monoclinic NbTlO4 (No. 13) by r2SCAN meta-GGA => conventional cell volume 154.0 Å³, number of formula units Z 2, volume per atom 12.83 Å³
orthorhombic Sb2Se3 (Pnma) by r2SCAN+rVV10 => conventional cell volume 556.0 Å³, number of atoms in the cell 20, volume per atom 27.80 Å³